{"compound": "cubic GaTaMn2", "space_group": "Fm-3m, No. 225", "method": "DFT (r2SCAN)", "net moment [μB per atom]": 1.26}